Zr3Mn3N (Fd-3m) by r2SCAN meta-GGA -> bulk modulus B0 113 GPa
Lu3ScHf2C4 (C2) by DFT (PBEsol) -> bulk modulus B0 131 GPa